Simulation summary

Calculations on NiCu (No. 221) with optB86b-vdW yield a net moment of 0.11 μB/atom.
Calculations on Al11O15N (No. 1) with DFT-r2SCAN (remark: signs depend on the cell's orientation) yield a Pockels coefficient (r31) of 0.01 pm/V, a Pockels coefficient (r63) of -0.01 pm/V, a Pockels coefficient (r13) of 0.01 pm/V, a Pockels coefficient (r52) of -0.01 pm/V, a Pockels coefficient (r23) of 0.00 pm/V and a Pockels coefficient (r41) of 0.00 pm/V.